When TaZr₅Si₄ [P4/m, #83] is calculated with optB88-vdW (remark: doubtful: it includes the strain energy of another functional's geometry), the E_f is -0.8 eV atom⁻¹.

We ran r2SCAN+U on samarium orthochromite [Pnma, #62] and found that its E_f is -3.2 eV atom⁻¹.

We ran r2SCAN meta-GGA on HgPb₄S₅ [I4, #79] and found that its E_f is -0.5 eV atom⁻¹.

We ran DFT (PBEsol) on Si₂CSn [Fmm2, #42] and found that its E_f is 0.4 eV atom⁻¹.

When YGe₂ [P6/mmm, #191] is calculated with DFT (PBEsol), the E_f is -0.6 eV atom⁻¹.

When NbTiSi₂ [Pmc2₁, #26] is calculated with HSE06 hybrid DFT (remark: doubtful: it includes the strain energy of another functional's geometry), the E_f is -0.8 eV atom⁻¹.